According to r²SCAN+rVV10, fcc Rh(110)/cubic SiGe(110) (remark: this method failed a lab check: work of separation) has a work of separation per unit area of 4.37 J/m².